First-principles data

formula & symmetry & system & theory & minimum eigenvalue of the non-SOC HSE06 electron effective mass tensor [m₀] & maximum eigenvalue of the non-SOC HSE06 electron effective mass tensor [m₀] & assured conduction-band density of states effective mass at the HSE06 level without spin–orbit interaction [m₀] & electron Fermi surface complexity factor (HSE06, no SOC) & assured electron complexity factor (HSE06, no SOC) & minimum vertical separation between the two lowest conduction bands near the CBM (HSE06 without SOC) [eV] \\
\hline
rhombohedral In$_4$Se$_3$S & R3m & carriers: electrons & HSE06 & 0.13 & 0.16 & 0.15 & 0.90 & 0.90 & 1.03 \\